| crystal | space group | theory | remark | total spin moment [μB/formula unit] |
|---|---|---|---|---|
| Li<sub>2</sub>MoF<sub>6</sub> (lithium molybdenum fluoride) | P312 | OFR2 | another spin order may be lower | 2.00 |
| intermetallic MnRh<sub>2</sub>Ga<sub>4</sub> | P4/mmm | optB88-vdW | - | 0.00 |
| TlAs<sub>4</sub>O<sub>6</sub>Br | P6/mmm | rev-vdW-DF2 | - | 0.00 |
| MgNiO<sub>3</sub> (magnesium nickel oxide) | R-3 | DFT (r2SCAN) | - | 0.00 |
| Cs<sub>2</sub>LiFeCl<sub>6</sub> (cesium lithium iron chloride) | Fm-3m | MS-PBEl | not the ground state | 5.0 |
| intermetallic ThZr<sub>2</sub> | P6/mmm | DFT (r2SCAN) | - | 0.00 |
| PbHfO4 | Pc | r²SCAN+rVV10 | - | 0.00 |
| LiIrGe (lithium iridium germanide) | Pnma | DFT (r2SCAN) | - | 0.00 |